First-principles data

r2SCAN meta-GGA predicts that CrTa₆C₃S₆ [C2/m] has a calculated band gap of 0.00 eV.
r2SCAN meta-GGA predicts that Ba2Pt2Sn [Immm] has a states at the Fermi level of 0.52 per eV per atom.
r2SCAN meta-GGA predicts that Mg2Ga5 [C2/m] has an absorption of a small sphere in water (400 to 700 nm) of 3.7 μm²/μm³ and an absorption of a small sphere in water (700 to 1350 nm) of 1.2 μm²/μm³.
HSE06 hybrid DFT predicts that Li₂SrGeS₄ [I4̄2m] has a calculated band gap of 3.29 eV. Experimentally, it has a band gap of 3.75 eV (tetragonal).
HSE06 with spin–orbit coupling predicts that valence-band holes in In₂GeTe₄ [I4̄] has a Seebeck coefficient at 900 K (doping 1e+18 per cm³) of 316 μV/K, a Seebeck coefficient at 900 K (doping 1e+19 per cm³) of 516 μV/K, a Seebeck coefficient at 900 K (doping 1e+20 per cm³) of 328 μV/K and a Seebeck coefficient at 900 K (doping 1e+21 per cm³) of 130 μV/K.
HSE06 hybrid DFT gives BAl₃P₃As [Pmm2] a calculated band gap of 1.56 eV.
DFT-LDA gives ZrTeS4 [P2/m] (+1.8% shear strain between [100] and [010]) a lowest optical phonon at the zone centre (negative if imaginary) of 54.96 cm⁻¹.
r2SCAN meta-GGA gives CaInGaSn [Pmmm] a volume of 24.2 Å³/atom.
r2SCAN meta-GGA gives SmB2C2 [P4/mbm] a plasma energy (a) of 5.2 eV and a plasma energy (c) of 5.1 eV.
r2SCAN meta-GGA predicts that a neutral Si vacancy in ZrCrSi2 [Pbam] (site 4h at 0.04 0.62 0.5, Si-rich) has a unrelaxed formation energy of 2.33 eV and a change of net moment of 1.2 μB.
r2SCAN meta-GGA predicts that an Y₄ScRh₅(001) slab [P4/mmm] (top layer a half-occupied layer of Y, then Rh, Y, Rh, Y, Rh and Sc and, on the other side, top layer a half-occupied layer of Y, then Rh, Y, Rh and Sc) has a mean surface energy of 1.78 J/m² and a mean tensile surface stress averaged over directions of 3.7 N/m.
r²SCAN with HSE06 band edges predicts that an O-site vacancy in dimagnesium silicate [Cmc2₁] (4a (0, 0.29, 0.64)) (remark: further charges may be stable) has an emission width at 300 K (hole capture at charge +1) of 0.88 eV.